First-principles data

D03 Fe3Co by r2SCAN -> rms atomic displacement of iron per Cartesian direction at 0 K 0.038 angstrom, rms atomic displacement of cobalt per Cartesian direction at 0 K 0.037 angstrom
SnNbF6 [C2/m] by r2SCAN -> depth of the other spin channel's band edge below the valence band maximum 2.78 eV, width of the fully spin-polarized energy window above the CBM 0.45 eV
CuInTiSe2S [Cmcm] by r2SCAN -> copper electric field gradient (V_zz) 1.61 ×10²¹ V/m², η_Q(Cu) 0.64, magnitude of the Cu quadrupole coupling constant 8.57 MHz, highest pure quadrupole resonance frequency of copper 4.57 MHz, indium electric field gradient (V_zz) 1.99 ×10²¹ V/m², η_Q(In) 0.62
cubic SrCl2 (111) deposited on trigonal HfS2 (0001), coincidence cell 2 by r2SCAN+rVV10 -> ideal work of separation (W_sep) 0.178 J/m², minimum interfacial distance 3.25 angstrom, interface dipole potential -0.0119 eV
CsLiMgS2 [C2/m] by HSE06 -> ΔH_f -1.5 eV/atom
YPd2Sb [Fm-3m], (110) surface, ending in YPd2Sb over YPd2Sb by r2SCAN -> specific surface energy 0.9 J/m²
Sc2MgInC [P4/mmm] by r2SCAN -> N_3d(E_F) of Sc in states/(eV·Sc atom) 0.61, N_5s(E_F) of In in states/(eV·In atom) 0.019, N_5p(E_F) of In in states/(eV·In atom) 0.84, N_2p(E_F) of C in states/(eV·C atom) 0.28
Mg4InSn5 [P4/mmm] by r2SCAN -> ΔH_f 0.0 eV/atom
Zn2InO2(PO4) [C2/c], electrons in the conduction band by HSE06 with spin–orbit coupling -> thermoelectric power at room temperature and a carrier density of 1e+18 cm⁻³ -361 uV/K, thermoelectric power at room temperature and a carrier density of 1e+19 cm⁻³ -175 uV/K, thermoelectric power at room temperature and a carrier density of 1e+20 cm⁻³ -50 uV/K
tetragonal CuGaSe2 (110)/cubic TiPtSn (110) junction by r2SCAN+rVV10 with HSE06 band edges -> VBO (CuGaSe2 − TiPtSn) -0.30 eV, CBO (CuGaSe2 − TiPtSn) -0.14 eV
ordered GaSb0.5P0.5 [I-42d] by derived from AMSET without the carriers' screening of phonons (r2SCAN's bands fitted to HSE06's, with spin-orbit coupling), and from the phonons' Boltzmann equation (r2SCAN+rVV10) -> peak p-type ZT at 600 K with the lattice thermal conductivity scaled from 300 K 0.16
BaSrCa2Ag2 [C2/m], 2 + 2 superlattice by r2SCAN -> mean Sr–neighbor distance (14 nearest neighbors) 3.789 angstrom, mean Ba–neighbor distance (14 nearest neighbors) 3.866 angstrom